DFT results

[MEAM (force field)] CoCu (space group P4/mmm): unit cell volume (2 atoms) = 23.30 Å³
[r²SCAN] CrMnPd14 (space group P4/mmm): unit cell volume = 237.6 Å³, number of atoms in the cell = 16, volume per atom = 14.85 Å³
[r²SCAN] Y6NiC3 (space group P-3m1): unit cell volume (Z = 2) = 438.2 Å³
[r²SCAN] YZn3P3 (space group Cmcm): unit cell volume (Z = 4) = 540.1 Å³
[r2SCAN+SOC] rock-salt InSe (space group Fm-3m): unit cell volume (8 atoms) = 202.1 Å³
[PET-OMat-S (machine-learned potential)] LiCuIn4P2S4 (space group Pmn21): unit cell volume (Z = 2) = 569.6 Å³
[LDA] In2O3 (space group R3m): unit cell volume (hexagonal axes, Z = 3) = 198.1 Å³
[r2SCAN+rVV10] Ta4BC3 (space group Cmcm): unit cell volume = 355.8 Å³, number of atoms in the cell = 32
[RPBE] tetragonal FeTe (space group P4/nmm): unit cell volume (Z = 2) = 133.9 Å³
[PET-OMat-S (machine-learned potential)] YNi2Ge2 (space group I4/mmm): unit cell volume = 161.6 Å³, number of formula units Z = 2
[BEEF-vdW] Zn2SnSiBiAs3 (space group P1): unit cell volume (Z = 1) = 215.5 Å³, volume per atom = 26.94 Å³
[MACE-MPA-0 (machine-learned potential)] In3AlP2As2 (space group Cm): unit cell volume = 420.6 Å³, number of formula units Z = 2
[r2SCAN+rVV10] SnRuSe (space group Pmn21): unit cell volume (Z = 2) = 116.5 Å³
[optB88-vdW] Pt3Te2Se4 (space group Cm): unit cell volume (Z = 2) = 421.3 Å³
[GGA-PBE] InAlNSb (space group R3m): unit cell volume (hexagonal axes, Z = 3) = 267.3 Å³
[r²SCAN] Cu3FeO4 (space group Ibam): unit cell volume = 346.6 Å³, number of atoms in the cell = 32
[rVV10] W2N3 (space group P63/mmc): unit cell volume (10 atoms) = 115.2 Å³, volume per atom = 11.52 Å³
[GGA-PBEsol] LaYO3 (space group R-3): unit cell volume (hexagonal axes) = 470.4 Å³, number of formula units Z = 6, volume per atom = 15.68 Å³
[HSEsol] Cs2WOCl5 (space group I4mm): unit cell volume (Z = 2) = 518.4 Å³
[r²SCAN] LaPd3Al2 (space group Cmcm): unit cell volume = 452.9 Å³, number of atoms in the cell = 24, volume per atom = 18.87 Å³
[r²SCAN] SrCa2H4Te (space group R3m): unit cell volume (hexagonal axes, 24 atoms) = 468.5 Å³
[GGA-PBEsol] HfNb2WC4 (space group R3m): unit cell volume (hexagonal axes, Z = 3) = 265.4 Å³, volume per atom = 11.06 Å³
[GGA-PBE] layered trirutile LiNbMoO6: unit cell volume (18 atoms) = 207.9 Å³, volume per atom = 11.55 Å³
[r²SCAN] NaLi2Ba3H9 (space group P-3m1): unit cell volume (15 atoms) = 202.8 Å³
[rVV10] InSbSTe2 (space group C2/m): unit cell volume (Z = 4) = 608.3 Å³, volume per atom = 30.41 Å³
[BEEF-vdW] NbIr5Al4 (space group P4/mmm): unit cell volume (10 atoms) = 142.4 Å³
[GGA-PBEsol] MoRh (space group Cmmm) (remark: doubtful: it relaxed to a cell whose proportions differ from the given one's by over 8%): unit cell volume = 57.03 Å³, number of atoms in the cell = 4
[PET-MAD-S 1.6 (machine-learned potential)] Hf5CN4 (space group R-3m): unit cell volume (hexagonal axes) = 354.5 Å³, number of atoms in the cell = 30
[GGA-PBE] NaLiNb2O6 (space group R3): unit cell volume (hexagonal axes, 30 atoms) = 370.6 Å³
[PET-OMat-S (machine-learned potential)] Sc2Ru2Al (space group Immm): unit cell volume = 178.1 Å³, number of formula units Z = 2, volume per atom = 17.81 Å³
[r²SCAN] Fe5CoGe6 (space group P2/m): unit cell volume = 173.5 Å³, number of formula units Z = 1, volume per atom = 14.46 Å³
[r2SCAN+rVV10] NiNb3S6 (space group P6322): unit cell volume (Z = 2) = 343.2 Å³